Compound, Symmetry, Functional, Result
NdRh3B2, P6/mmm, DFT (r2SCAN), conventional cell volume (Z = 1) 80.64 Å³
Sb2SO6, C2/c, DFT (PBEsol), unit cell volume (36 atoms) 482.5 Å³; volume per atom 13.40 Å³
Pr2SnGe2, P4/mbm, DFT (PBEsol), volume of the conventional unit cell 236.8 Å³; number of atoms in the cell 10
Li3SeO4F, P-43m, SevenNet-0 (machine-learned potential), cell volume (9 atoms) 103.8 Å³
AgNi4Sn, F-43m, rMS-RPBEl, cell volume (24 atoms) 314.8 Å³
CsHoCdTe3, Cmcm, r²SCAN+rVV10, volume of the conventional unit cell 878.4 Å³; number of formula units Z 4
Ti2Ni2Be15, R-3m, DFT (r2SCAN), cell volume V (hexagonal axes) 515.3 Å³; number of formula units Z 3
La10Ag8ZnAu, I4/mmm, DFT (r2SCAN), volume of the conventional unit cell 1103 Å³; number of formula units Z 2
Au6TeSe6, R-3m, DFT (r2SCAN), "unit cell volume (hexagonal axes, 39 atoms) 926.2 Å³; volume per atom 23.75 Å³"
Au3Ni, P63/mmc, vdW-DF-cx, unit cell volume (8 atoms) 127.3 Å³
C5H6N6, P2/c, r²SCAN+rVV10, unit cell volume (Z = 4) 637.2 Å³; volume per atom 9.370 Å³
AgRu7, Fm-3m, DFT (r2SCAN), unit cell volume 446.4 Å³; number of atoms in the cell 32